r2SCAN with HSE06 band edges predicts that IrNi/amorphous ZrO2 (remark: a learned potential made the glass; doubtful) has a p-SBH of 3.25 eV.